r2SCAN predicts that Ti<sub>8</sub>C<sub>7</sub>N in Fm-3m has a cell volume per atom of 10.0 A^3/atom.
r2SCAN gives IrTiP in Pnma a calculated VBM–CBM gap of 0.00 eV.
r2SCAN gives Ag<sub>5</sub>Pd<sub>6</sub>Te in Immm an optical absorption per unit volume of a small spherical particle in water between 400 and 700 nm of 22 μm²/μm³ and an optical absorption per unit volume of a small spherical particle in water between 700 and 1350 nm of 5.0 μm²/μm³.
r²SCAN+rVV10 predicts that SnSbSe<sub>3</sub> in P2<sub>1</sub>/m has a compression modulus of 37 GPa.
r2SCAN predicts that SrRh4Si3 in P4/mmm has a volumetric mass density of 7.29 g/cc, a formation energy with respect to competing phases of 28 meV per atom, a cohesion energy of 5.60 eV per atom and a total DOS at the Fermi energy of 0.34 per eV per atom.
r2SCAN gives Sc4SnGeC2 in P-6m2 a Sc 3d contribution to N(E<sub>F</sub>) in states per eV per Sc atom of 0.25, a Sn 5s contribution to N(E<sub>F</sub>) in states per eV per Sn atom of 0.032, a Sn 5p contribution to N(E<sub>F</sub>) in states per eV per Sn atom of 0.26, a Ge 4s contribution to N(E<sub>F</sub>) in states per eV per Ge atom of 0.018, a Ge 4p contribution to N(E<sub>F</sub>) in states per eV per Ge atom of 0.33 and a C 2p contribution to N(E<sub>F</sub>) in states per eV per C atom of 0.011.
r²SCAN+DMFT at 600 K with a fixed double counting predicts that ZnMn<sub>3</sub>Nb<sub>3</sub>Si<sub>2</sub> in P-6 has a magnetic-ion character at the poorer band edge in DMFT, set to 0 if gapless or if a wide band determines the gap of 0.00 %.
r2SCAN predicts that Sb-121 Moessbauer spectrometry of In<sub>2</sub>Pd<sub>5</sub>Sb in I4/mmm has a chemical isomer shift of antimony with respect to InSb of 0.14 mm/s, an antimony nuclear quadrupole coupling e²Qq of -2.50 mm/s, a main component V<sub>zz</sub> of the EFG tensor at Sb of 5.71 ×10²¹ V/m² and an asymmetry parameter η of the Sb EFG tensor of 0.00.
HSE06 gives TiSi<sub>2</sub>O<sub>6</sub> in C2/c a calculated VBM–CBM gap of 5.31 eV.
HSEsol gives BiSeI in Pnma a calculated VBM–CBM gap of 2.13 eV. Measurements on BiSeI (Pnma) find a band gap of 1.32 eV (SbSI type).
r2SCAN gives BiMgO<sub>5</sub>As in P-1 a stiffness matrix element C<sub>45</sub> of 23.3 GPa, a stiffness matrix element C<sub>46</sub> of 0.4 GPa and a stiffness matrix element C<sub>56</sub> of 7.4 GPa.
r²SCAN+rVV10 gives CuSr<sub>2</sub>Cl<sub>6</sub> in P2<sub>1</sub>/c a magnetic moment per atom of 0.11 μ_B/atom.
r²SCAN+U predicts that FeCuF<sub>6</sub> in R-3 (at 600 K) has a lattice contribution to the thermal conductivity along a within one grain of size 100 nm of 3.6 W/m·K, a b-axis κ<sub>ph</sub> within one 100 nm crystallite of 3.6 W/m·K and an intragrain lattice thermal conductivity along c for a grain size of 100 nm of 5.0 W/m·K.
r²SCAN+U gives MnCo<sub>3</sub>MgO<sub>8</sub> in C2 (at 300 K) a percentage ratio of third-order to harmonic forces under classical thermal sampling of 13, a four-phonon scattering as a percentage of all scattering of heat-carrying phonons of 8 and a tunnelling contribution as a percentage of thermal conductivity of 2.
r²SCAN+rVV10 with dielectric-dependent hybrid r²SCAN band edges gives the tetragonal AlInAs<sub>2</sub>(112) [zincblende (110)]/tetragonal CdSnP<sub>2</sub>(110) heterojunction, fit 2 (remark: not checked against measurements) a valence band offset E<sub>v</sub>(AlInAs<sub>2</sub>) − E<sub>v</sub>(CdSnP<sub>2</sub>) of 0.13 eV and a conduction band offset E<sub>c</sub>(AlInAs<sub>2</sub>) − E<sub>c</sub>(CdSnP<sub>2</sub>) of 0.43 eV.
r²SCAN+rVV10 with HSE06 band edges predicts that the cubic InAs(110)/cubic K<sub>2</sub>Se(110) heterojunction has a valence band offset E<sub>v</sub>(InAs) − E<sub>v</sub>(K<sub>2</sub>Se) of 1.33 eV and a conduction band offset E<sub>c</sub>(InAs) − E<sub>c</sub>(K<sub>2</sub>Se) of -1.34 eV.